Calculated properties

Crystal, Space group, Functional, Unit cell volume (hexagonal axes) [Å³], Number of atoms in the cell
Cd5Zn2Se7 (cadmium zinc selenide), R3m, DFT (r2SCAN), 1138, 42